Calculated properties

compound & symmetry & functional & unit-cell volume (Z = 1) [Å³] \\
\hline
Be$_{2}$CaP$_{2}$ & No. 164 & r2SCAN & 80.32 \\